DFT results

* CdZn4Se5 (I-4m2): PET-OMAD-S (machine-learned potential) unit-cell volume (20 atoms) 468.9 Å³, volume per atom 23.44 Å³